With DFT-HSE06, we obtain for Al on Y's site next to Ca on Y's site in cubic Y2O3 (Ia-3) (remark: the host may rearrange around Al_Y–Ca_Y(+1)) a binding energy (positive if they attract) (Al_Y(+2) + Ca_Y(-1) → Al_Y–Ca_Y(+1)) of 0.83 eV.
Calculations on Cl on O's site next to interstitial O in α-Al2O3 (R-3c) with DFT-HSE06 (remark: Cl_O–O_i(+5) can rearrange into a lower defect; Cl_O–O_i(+5) has rearranged away from the named sites; Cl_O–O_i(+5) may not be converged; the host may rearrange around O_i(+2)) yield a binding energy (positive if they attract) (Fermi level at the valence band's top) of 0.12 eV.
With DFT-HSE06, we obtain for Ca on the Hf site next to Cu in an interstitial position in baddeleyite-type hafnium(IV) oxide (remark: the host may rearrange around Ca_Hf(0)) a binding energy (positive if they attract) (Ca_Hf(0) + Cu_i(+2) → Ca_Hf–Cu_i(+2)) of 0.35 eV.
With DFT-HSE06, we obtain for Li on the Ga site next to Zr on the Ga site in beta-gallium sesquioxide (C2/m) a binding energy (positive if they attract) (Fermi level at the host's own trapped hole's level) of -0.17 eV, a binding energy (positive if they attract) (Fermi level at mid-gap) of 1.19 eV, a binding energy (positive if they attract) (Fermi level at the conduction band's bottom) of 1.19 eV and a binding energy (positive if they attract) (between neutral defects) of 3.61 eV.
Calculations on La on the Hf site next to Y on the Hf site in ordered Hf₀.₅Zr₀.₅O₂ (Pc) (an ordered alloy) with DFT-HSE06 (remark: the host may rearrange around La_Hf–Y_Hf(+2); the host may rearrange around La_Hf(+2); the host may rearrange around Y_Hf(+1)) yield a binding energy (positive if they attract) (Fermi level at the host's own trapped hole's level) of 0.78 eV.
With DFT-HSE06, we obtain for Au at a substitutional site next to Fe in an interstitial position in diamond cubic elemental silicon a binding energy (positive if they attract) (Au_Si(0) + Fe_i(+1) → Au_Si–Fe_i(+1)) of 0.81 eV, a binding energy (positive if they attract) (Au_Si(-1) + Fe_i(+1) → Au_Si–Fe_i(0)) of 1.06 eV and a binding energy (positive if they attract) (Au_Si(-1) + Fe_i(0) → Au_Si–Fe_i(-1)) of 1.02 eV.
With DFT-HSE06, we obtain for Al on Ga's site next to Mg on Ga's site in wurtzite GaN (P63mc) a binding energy (positive if they attract) (Fermi level at the valence band's top) of 0.03 eV, a binding energy (positive if they attract) (Fermi level at mid-gap) of 0.03 eV, a binding energy (positive if they attract) (Fermi level at the conduction band's bottom) of 0.03 eV and a binding energy (positive if they attract) (between neutral defects) of 0.03 eV.
Calculations on Si on the As site next to H in an interstitial position in cubic gallium monoarsenide with DFT-r2SCAN yield a binding energy (positive if they attract) (Si_As(-1) + H_i(+1) → Si_As–H_i(0)) of 0.89 eV.
With PBE0, we obtain for Sn on In's site next to a vacancy of In in InGaZnO4 (P2/m) (an ordered alloy) (remark: the host may rearrange around Sn_In–v_In(+1); the host may rearrange around v_In(0)) a binding energy (positive if they attract) (Sn_In(+1) + v_In(0) → Sn_In–v_In(+1)) of 0.24 eV.
With DFT-HSE06, we obtain for Y on the Zr site next to H in an interstitial position in monoclinic zirconium(IV) oxide (P2₁/c) a binding energy (positive if they attract) (Y_Zr(0) + H_i(+1) → Y_Zr–H_i(+1)) of 0.21 eV, a binding energy (positive if they attract) (Y_Zr(-1) + H_i(+1) → Y_Zr–H_i(0)) of 0.34 eV and a binding energy (positive if they attract) (Y_Zr(-1) + H_i(-1) → Y_Zr–H_i(-2)) of -0.10 eV.
Calculations on P on the Ge site next to an O monovacancy in quartz-type germanium(IV) oxide with DFT-HSE06 (remark: P_Ge–v_O(0) is lower with its parts further apart) yield a binding energy (positive if they attract) (between neutral defects) of -0.27 eV.
With DFT-HSE06, we obtain for Li on Al's site next to Li on Al's site in wurtzite AlN (P63mc) (remark: the host may rearrange around Li_Al–Li_Al(0); Li_Al–Li_Al can rearrange into a lower defect) a binding energy (positive if they attract) (Li_Al(0) + Li_Al(0) → Li_Al–Li_Al(0)) of 1.01 eV.
With PBE0, we obtain for P on the Si site next to an O monovacancy in zircon-type hafnium(IV) silicate a binding energy (positive if they attract) (P_Si(+1) + v_O(+2) → P_Si–v_O(+3)) of -0.89 eV, a binding energy (positive if they attract) (P_Si(+1) + v_O(0) → P_Si–v_O(+1)) of 1.09 eV, a binding energy (positive if they attract) (P_Si(-1) + v_O(0) → P_Si–v_O(-1)) of 1.05 eV and a binding energy (positive if they attract) (P_Si(-1) + v_O(-2) → P_Si–v_O(-3)) of 1.98 eV.
Calculations on Sb on the Sn site next to H in an interstitial position in cassiterite (tin(IV) oxide) with PBE0 yield a binding energy (positive if they attract) (Sb_Sn(+1) + H_i(+1) → Sb_Sn–H_i(+2)) of -0.36 eV.
Calculations on Ge on the La site next to Y on the La site in hexagonal lanthanum sesquioxide with DFT-HSE06 yield a binding energy (positive if they attract) (Ge_La(+1) + Y_La(0) → Ge_La–Y_La(+1)) of 0.18 eV.